Crystal	Space group	Method	Result
Cs2SeBr2F4	#139	r²SCAN+rVV10	mean Bader charge (Cs) 0.90 e; mean Bader charge (Se) 1.85 e; mean Bader charge (Br) -0.42 e; mean Bader charge (F) -0.70 e
β-yttrium trialuminide	-	r2SCAN	states at the Fermi level 0.31 per eV per atom